Simulation summary

Crystal, Symmetry, Method, Result
tetragonal Zr2VRh, P4/mmm, r²SCAN, λ at the reflectance dip 430 nm; reflectivity at the dip 45 %
RbK2LuV2O8, P-3m1, r2SCAN shifted to the HSE06 gap, n(0) 1.84; ε_inf 3.39; real refractive index (589 nm) 1.88; long-wavelength birefringence 0.062; birefringence Δn at 589 nm 0.066; νd 29